compound, symmetry, case, theory, remark, result
ordered Ni₄Sn₀.₅Ge₀.₅, No. 12, -, PBEsol+DMFT, -, γel 17.395 mJ/(mol K²)
Sc₂Pt₄GaAl, No. 164, -, r2SCAN meta-GGA, -, ΔE_hull 15 meV atom⁻¹; cohesive energy per atom 5.83 eV per atom; Fermi-level density of states 0.62 per eV per atom; band-structure Sommerfeld coefficient γ_band 11.68 mJ/(mol K²); theoretical density 11.8 g cm⁻³; DFT+SOC formation energy -1.155 eV per atom
Y4FeGa6Ge6, Im-3m, -, r2SCAN meta-GGA, -, ΔE_hull 79 meV atom⁻¹; cohesive energy per atom 4.08 eV per atom; Fermi-level density of states 0.31 per eV per atom; band-structure Sommerfeld coefficient γ_band 12.6 mJ/(mol K²); theoretical density 6.62 g cm⁻³
TiTa₂C₃, No. 71, -, r2SCAN meta-GGA, -, constant-volume heat capacity at 50 K 16.8 J/(mol K); constant-volume heat capacity at 100 K 45.0 J/(mol K); constant-volume heat capacity at 200 K 82.8 J/(mol K); constant-volume heat capacity at 298 K 108.0 J/(mol K); constant-volume heat capacity at 600 K 136.2 J/(mol K); constant-volume heat capacity at 1000 K 144.6 J/(mol K)
Ir₂PdGa, No. 123, keeping the Ir₂NiGa lattice, PBEsol+DMFT, -, γel 5.552 mJ/(mol K²)
Co₂Ni₃Pt₃Al₄, No. 6, -, PBEsol+DMFT, -, γel 42.40 mJ/(mol K²)
CaThRh₄, No. 216, -, r2SCAN meta-GGA, -, ΔE_hull 0.0 meV atom⁻¹; cohesive energy per atom 5.64 eV per atom; Fermi-level density of states 0.51 per eV per atom; band-structure Sommerfeld coefficient γ_band 7.26 mJ/(mol K²); theoretical density 10.52 g cm⁻³; DFT+SOC formation energy -0.681 eV per atom
ScTiRu, No. 189, -, PBEsol+DMFT, -, γel 9.279 mJ/(mol K²)
orthorhombic Pb₂Sb₂O₇, No. 46, -, r2SCAN meta-GGA, -, S_vib at 50 K 33 J/(mol K); S_vib at 100 K 87 J/(mol K); S_vib at 200 K 187 J/(mol K); S_vib at 298 K 266 J/(mol K); S_vib at 600 K 434 J/(mol K); S_vib at 1000 K 570 J/(mol K)
a-Fe₀.₆₃B₀.₁₄Co₀.₁₃Ti₀.₁, -, -, r2SCAN meta-GGA, a learned potential made the glass, vibrational entropy S_vib at 300 K 3.20 k_B per atom; zero-point energy (ZPE) 44.5 meV atom⁻¹
PtSe, No. 131, -, r2SCAN meta-GGA, -, S_vib at 50 K 9.2 J/(mol K); S_vib at 100 K 25.0 J/(mol K); S_vib at 200 K 51.2 J/(mol K); S_vib at 298 K 69.2 J/(mol K); S_vib at 600 K 102.8 J/(mol K); S_vib at 1000 K 128.0 J/(mol K)
V₁₅Ru, No. 221, -, r2SCAN meta-GGA, -, cohesive energy per atom 4.87 eV per atom; Fermi-level density of states 1.41 per eV per atom; band-structure Sommerfeld coefficient γ_band 53.3 mJ/(mol K²); theoretical density 6.76 g cm⁻³
HfMoGaC, No. 164, -, PBEsol+DMFT, -, γel 3.588 mJ/(mol K²)
Co₈Si(110) surface, No. 139, 10.4 Å thin film, PBEsol+DMFT, -, γel 222.12 mJ/(mol K²)
CrPd₆Ga, No. 123, -, r2SCAN meta-GGA, -, ΔE_hull 29 meV atom⁻¹; cohesive energy per atom 4.17 eV per atom; Fermi-level density of states 0.96 per eV per atom; band-structure Sommerfeld coefficient γ_band 18.08 mJ/(mol K²); theoretical density 10.76 g cm⁻³
Y₆In₂BO, No. 225, -, r2SCAN meta-GGA, -, ΔE_hull 0.0 meV atom⁻¹; cohesive energy per atom 4.93 eV per atom; Fermi-level density of states 0.34 per eV per atom; band-structure Sommerfeld coefficient γ_band 8.1 mJ/(mol K²); theoretical density 5.53 g cm⁻³
TiTaMo₂Ge₂, No. 99, -, PBEsol+DMFT, -, γel 11.190 mJ/(mol K²)
EuTiO₃Cl, No. 12, -, r2SCAN meta-GGA, -, constant-volume heat capacity at 50 K 23.4 J/(mol K); constant-volume heat capacity at 100 K 58.8 J/(mol K); constant-volume heat capacity at 200 K 100.8 J/(mol K); constant-volume heat capacity at 298 K 121.2 J/(mol K); constant-volume heat capacity at 600 K 141.0 J/(mol K); constant-volume heat capacity at 1000 K 146.4 J/(mol K)
CuAsO4, I41md, "(100) surface, 9.5 Å film", PBEsol+DMFT, -, γel 9.876 mJ/(mol K²)
NaSrBi, No. 189, -, "r²SCAN, quasi-harmonic to first order, at constant pressure, with the electrons' part, if any", -, heat capacity at constant pressure at 300 K (r2SCAN) 74.7 J/(mol K)
a-W₀.₇Si₀.₁₉Ti₀.₁₁, -, -, r2SCAN meta-GGA, a learned potential made the glass; some cells are partly ordered, DOS(EF) 0.59 per eV per atom; bare linear-in-T coefficient of the electronic specific heat 1.7 ×10⁻⁴ k_B/K per atom
amorphous B50Si50 at 2.318 g/cm³, -, -, r²SCAN+rVV10, a learned potential made the glass, vibrational entropy S_vib at 300 K 1.76 k_B per atom; zero-point energy (ZPE) 84.6 meV atom⁻¹
Y3NiPd2, P4/mmm, -, r2SCAN meta-GGA, -, ΔE_hull 46 meV atom⁻¹; cohesive energy per atom 4.89 eV per atom; Fermi-level density of states 0.61 per eV per atom; band-structure Sommerfeld coefficient γ_band 8.70 mJ/(mol K²); theoretical density 7.21 g cm⁻³
ScTa₆Ge, No. 63, -, "PET-MAD, harmonic, on a structure that the potential relaxed and DFT didn't", -, "ω_upper/ω_lower of the lowest phonon gap (MLIP, 1 if none) 1; zero-point energy from a machine-learned potential 23.7 meV atom⁻¹; vibrational entropy at 298 K from a machine-learning potential 312.0 J/(mol K)"
TiSi2-type TiGe₂, -, under biaxial strain of +0.5% in the (010) plane, PBEsol+DMFT, -, γel 2.895 mJ/(mol K²)
YRh4In6, I-42m, -, r2SCAN meta-GGA, -, ΔE_hull 89 meV atom⁻¹; cohesive energy per atom 4.15 eV per atom; Fermi-level density of states 0.54 per eV per atom; band-structure Sommerfeld coefficient γ_band 13.9 mJ/(mol K²); theoretical density 8.44 g cm⁻³
Ge(PO₄)F, No. 62, -, r2SCAN meta-GGA, -, constant-volume heat capacity at 50 K 11.2 J/(mol K); constant-volume heat capacity at 100 K 39.2 J/(mol K); constant-volume heat capacity at 200 K 85.4 J/(mol K); constant-volume heat capacity at 298 K 113.4 J/(mol K); constant-volume heat capacity at 600 K 150.5 J/(mol K); constant-volume heat capacity at 1000 K 164.5 J/(mol K)
CoPd₄Pt₃, No. 12, -, r2SCAN meta-GGA, -, ΔE_hull 48 meV atom⁻¹; cohesive energy per atom 4.80 eV per atom; Fermi-level density of states 1.00 per eV per atom; band-structure Sommerfeld coefficient γ_band 18.80 mJ/(mol K²); theoretical density 15.06 g cm⁻³; DFT+SOC formation energy -0.029 eV per atom
AgCd2GaO4, I-42m, -, r2SCAN meta-GGA, -, S_vib at 50 K 42.4 J/(mol K); S_vib at 100 K 93.6 J/(mol K); S_vib at 200 K 174.4 J/(mol K); S_vib at 298 K 235.2 J/(mol K); S_vib at 600 K 360.8 J/(mol K); S_vib at 1000 K 459.2 J/(mol K)
Ta2MoPd, P4/mmm, "(110) surface, 4.6 Å film", PBEsol+DMFT, -, γel 9.404 mJ/(mol K²)
ZrCuAl₂, No. 166, -, r2SCAN meta-GGA, -, ΔE_hull 0.0 meV atom⁻¹; cohesive energy per atom 4.71 eV per atom; Fermi-level density of states 0.25 per eV per atom; band-structure Sommerfeld coefficient γ_band 2.36 mJ/(mol K²); theoretical density 5.41 g cm⁻³
Rh₃Ir₂Pt₃, No. 71, -, r2SCAN meta-GGA, -, ΔE_hull 35 meV atom⁻¹; cohesive energy per atom 5.95 eV per atom; Fermi-level density of states 1.22 per eV per atom; band-structure Sommerfeld coefficient γ_band 22.96 mJ/(mol K²); theoretical density 18.4 g cm⁻³; DFT+SOC formation energy -0.011 eV per atom